CdZnBe₂S₄ [Pc, monoclinic] by r2SCAN+rVV10 => unit cell volume 284.3 Å³, number of atoms in the cell 16
hexaindium heptasulfide [P2₁/m, monoclinic] by DFT-LDA => conventional cell volume (26 atoms) 566.8 Å³, volume per atom 21.80 Å³
CeTh₂B₆C₃ [R3̄m, rhombohedral] by r²SCAN => cell volume (hexagonal axes, 36 atoms) 445.3 Å³, volume per atom 12.37 Å³
LiNbOsSn [F4̄3m, cubic] by HSE => unit-cell volume 250.0 Å³, number of formula units Z 4
rock-salt rubidium bromide [Fm3̄m, cubic] by revPBE+D3 => unit cell volume 336.7 Å³, number of formula units Z 4, volume per atom 42.09 Å³
KAg₃Se₂ [P3̄m1, trigonal] by r²SCAN => unit cell volume (Z = 1) 178.7 Å³, volume per atom 29.79 Å³
Fe₄ZnGa₁₁ [P2/m, monoclinic] by r²SCAN => unit cell volume (Z = 1) 250.6 Å³
Mg4PtPdGe2 [P-6m2] by PET-MAD-S 1.6 (machine-learned potential) => unit cell volume 143.0 Å³, number of atoms in the cell 8
Au₂Ni₄In₂BC [I4/mmm, tetragonal] by GGA-PBEsol => unit-cell volume 263.5 Å³, number of formula units Z 2, volume per atom 13.17 Å³
GeSnC₂ [P4̄m2, tetragonal] by GGA-PBEsol => cell volume V 55.29 Å³, number of formula units Z 1
MoW3 [Immm] by r2SCAN+SOC => unit-cell volume (8 atoms) 126.8 Å³, volume per atom 15.85 Å³
Pb3SnTe4 [P4/mmm] by r2SCANh => volume of the unit cell 272.7 Å³, number of formula units Z 1, volume per atom 34.09 Å³
TiNbO₄ [C2/m, monoclinic] by r2SCAN+U => unit cell volume (24 atoms) 266.6 Å³
cadmium sulphide [P6₃mc, hexagonal] by PET-OMat-S (machine-learned potential) => conventional cell volume (12 atoms) 313.8 Å³, volume per atom 26.15 Å³
HfNbO₄ [P4/mmm, tetragonal] by GGA-PBEsol => unit cell volume 61.90 Å³, number of atoms in the cell 6, volume per atom 10.32 Å³
BaSP₂O₈ [C2/m, monoclinic] by AM05 => unit-cell volume (24 atoms) 320.5 Å³
LaNi₂AsN [Cmcm, orthorhombic] by r²SCAN => cell volume (Z = 4) 291.4 Å³
La6OsO12 [R-3] by r²SCAN => cell volume V (hexagonal axes) 913.1 Å³, number of formula units Z 3, volume per atom 16.02 Å³
Ba₃LaS₄ [P2/c, monoclinic] by r2SCAN+rVV10 => unit cell volume 484.6 Å³, number of atoms in the cell 16, volume per atom 30.29 Å³
HfTi₂N₃ [C2/c, monoclinic] by GGA-PBEsol => volume of the conventional unit cell 241.6 Å³, number of atoms in the cell 24
Y₂Ir₅B₄ [Fmmm, orthorhombic] by r²SCAN => unit-cell volume (44 atoms) 605.4 Å³
ZrFeRh₂ [Fm3̄m, cubic] by r²SCAN => volume of the conventional unit cell 246.9 Å³, number of atoms in the cell 16
Hg₂SbPO₄I₂ [Pm, monoclinic] by r2SCAN+rVV10 => conventional cell volume 213.8 Å³, number of atoms in the cell 10
Cu2ZnSnS4 [Ama2] by r²SCAN => cell volume V (Z = 4) 639.4 Å³, volume per atom 19.98 Å³
Cs₂KLaI₆ [Fm3̄m, cubic] by SG4 => conventional cell volume (Z = 4) 2140 Å³, volume per atom 53.50 Å³
Ti3VMoC5 [Cm] by HSE => unit cell volume 193.5 Å³, number of formula units Z 2, volume per atom 9.675 Å³
Fe3NiN [Pm-3m] by r²SCAN => unit cell volume 53.40 Å³, number of formula units Z 1
YNb2Rh2 [I4/mmm] by GGA-PBEsol => unit cell volume (Z = 2) 178.1 Å³
HfZrNbN₃ [I4mm, tetragonal] by r²SCAN => unit cell volume 137.8 Å³, number of formula units Z 2
ordered SnTe₀.₅S₀.₅ [Pmn2₁, orthorhombic] by GGA-PBE => cell volume V 239.0 Å³, number of atoms in the cell 8, volume per atom 29.88 Å³
hexagonal zirconium monoxide by r²SCAN => unit cell volume 77.22 Å³, number of formula units Z 3
Cs₄NiPtAs₄ [C2/m, monoclinic] by r²SCAN => volume of the conventional unit cell (20 atoms) 666.4 Å³